First-principles data

Task: estimate the r2SCAN meta-GGA result for a-Mo0.68Ta0.26Si0.06 (remark: a learned potential made the glass; some cells are partly ordered).
Answer: electronic density of states at the Fermi energy 0.78 per eV per atom and bare Sommerfeld coefficient 2.2 ×10⁻⁴ k_B/K per atom

Task: estimate the r2SCAN meta-GGA result for SnMgTb (I4/mmm, no. 139) (remark: 4f levels left out).
Answer: distance to the convex hull 0.0 meV atom⁻¹, DOS at E_F 0.34 per eV per atom, bare Sommerfeld coefficient 2.40 mJ/(mol K²), ρ_calc 6.52 g/cm³ and spin-orbit-corrected formation energy per atom -0.681 eV/atom